When Ag4Ge2S4TeSe (Cm, No. 8) is calculated with r2SCAN meta-GGA, the formation energy referenced to the Cmc21 phases of Ag2GeS2Se and Ag2GeS2Te is 3.230 meV atom⁻¹.